{"compound": "ordered MgSiAs1.5P0.5", "space_group": "C2, #5", "system": "Ag incorporated on the Mg sublattice", "method": "r2SCAN, against HSE06's band edges", "acceptor ionization energy [eV]": 0.70, "depth ΔE of the deepest defect level from the closer of E_c and E_v [eV]": 0.70, "defect emission peak energy [eV]": 1.02, "classical capture barrier height in the configuration coordinate diagram [eV]": 2.21}